Calculated properties

Calculations on AuIn2Pd2Sb (R-3m) with PBEsol yield a conventional cell volume (hexagonal axes, Z = 3) of 359.1 Å³.
Calculations on wurtzite CuCl (P63mc) with MS2 yield a conventional cell volume (4 atoms) of 77.59 Å³.
Calculations on AgP3O6 (P2/m) with SevenNet-l3i5 (machine-learned potential) yield a conventional cell volume (Z = 1) of 151.1 Å³ and a volume per atom of 15.11 Å³.
With r2SCAN, we obtain for Li4AlGa3O8 (P1) a conventional cell volume of 169.3 Å³ and a number of formula units Z of 1.
With PBEsol, we obtain for CrB-type NbB (Cmcm) a conventional cell volume (Z = 4) of 89.67 Å³.
With r2SCAN+rVV10, we obtain for Al3AsO6 (R-3) a conventional cell volume (hexagonal axes) of 1249 Å³, a number of formula units Z of 12 and a volume per atom of 10.41 Å³.
Calculations on YbGaGeH (P3m1) with r2SCAN yield a conventional cell volume of 66.44 Å³, a number of atoms in the cell of 4 and a volume per atom of 16.61 Å³.
Calculations on Sc3AlO (Pm-3m) with WC yield a conventional cell volume (5 atoms) of 81.71 Å³.
With PBE, we obtain for HfCuIn (F-43m) a conventional cell volume of 239.6 Å³ and a number of atoms in the cell of 12.
With r2SCAN+SOC, we obtain for Ga2Al2AsSb3 (P3m1) a conventional cell volume of 221.3 Å³ and a number of formula units Z of 1.
Calculations on CaGeH4 (P-6m2) with PET-MAD-S 1.6 (machine-learned potential) (remark: doubtful: it relaxed to a cell whose proportions differ from the given one's by over 8%) yield a conventional cell volume (6 atoms) of 59.70 Å³.
Calculations on PdAg6 (R-3m) with r2SCAN yield a conventional cell volume (hexagonal axes) of 357.6 Å³ and a number of atoms in the cell of 21.
Calculations on Li6PAs (P4/mmm) with PBEsol yield a conventional cell volume (8 atoms) of 114.6 Å³ and a volume per atom of 14.33 Å³.
With PET-MAD-S 1.6 (machine-learned potential), we obtain for CrB-type TiB a conventional cell volume of 84.90 Å³, a number of atoms in the cell of 8 and a volume per atom of 10.61 Å³.
With PBE+U, we obtain for Gd2RuGa3 (P63/mmc) a conventional cell volume (12 atoms) of 232.8 Å³.
Calculations on Tl3AsSe3 (R3m) with r2SCAN yield a conventional cell volume (hexagonal axes) of 632.9 Å³, a number of atoms in the cell of 21 and a volume per atom of 30.14 Å³.
Calculations on Al5C3N (P63mc) with PET-MAD-S 1.6+D3(BJ) (machine-learned potential) yield a conventional cell volume of 201.3 Å³ and a number of atoms in the cell of 18.
With PBEsol, we obtain for Ti2Ta2GeSi (P4mm) a conventional cell volume of 93.31 Å³ and a number of formula units Z of 1.
Calculations on Hf2V3Fe (R-3m) with WC yield a conventional cell volume (hexagonal axes) of 271.6 Å³ and a number of formula units Z of 3.
With Tersoff (force field), we obtain for bct Si (I4/mmm) a conventional cell volume (8 atoms) of 170.3 Å³ and a volume per atom of 21.29 Å³.
With optB86b-vdW, we obtain for IrI2F2 (Cmmm) a conventional cell volume of 203.2 Å³ and a number of formula units Z of 2.
With PBEsol, we obtain for Ge4Si3C (R3m) a conventional cell volume (hexagonal axes) of 453.3 Å³, a number of atoms in the cell of 24 and a volume per atom of 18.89 Å³.
With r2SCAN+D3(BJ), we obtain for ZrTe3 (P21/m) a conventional cell volume of 235.3 Å³ and a number of formula units Z of 2.
Calculations on Cu3AuMg6 (Amm2) with PBEsol yield a conventional cell volume of 339.1 Å³, a number of formula units Z of 2 and a volume per atom of 16.95 Å³.